Simulation summary

Calculations on MgZr<sub>3</sub>N<sub>4</sub> (I4/mmm, No. 139) with r2SCAN yield a unit-cell volume of 186.7 Å³ and a number of atoms in the cell of 16. Calculations on SnAsBr (P3m1, No. 156) with LDA yield a unit-cell volume of 79.09 Å³ and a number of formula units Z of 1. Calculations on half-Heusler lithium zinc arsenide (F-43m, No. 216) with r2SCAN yield a unit-cell volume (Z = 4) of 206.0 Å³ and a volume per atom of 17.17 Å³. Calculations on beryllium chromate (I-4, No. 82) with r2SCAN yield a unit-cell volume of 177.8 Å³ and a number of formula units Z of 2. With PBE+U, we obtain for Ag<sub>3</sub>MnF<sub>6</sub> (R-3, No. 148) a unit-cell volume (hexagonal axes, Z = 6) of 952.2 Å³ and a volume per atom of 15.87 Å³. With PBEsol, we obtain for V2WRu (Fm-3m) a unit-cell volume (16 atoms) of 217.8 Å³ and a volume per atom of 13.61 Å³. Calculations on Pd8Bi2Se (Immm) with r2SCAN yield a unit-cell volume (22 atoms) of 386.1 Å³. Calculations on cubic inverse perovskite Ca<sub>3</sub>GeO with r2SCAN yield a unit-cell volume of 104.1 Å³ and a number of atoms in the cell of 5.